First-principles data

crystal; symmetry; functional; result
Fd-3m NdMg2(100) on Fm-3m TbAs(100); -; r2SCAN+rVV10; "interface separation energy 1.22 J/m2; shortest interatomic distance across the interface 2.75 Å; contact potential -0.89 eV"
RbIrTe2; P-3m1; PET-OMAD-S (machine-learned potential); bulk elastic modulus 49 GPa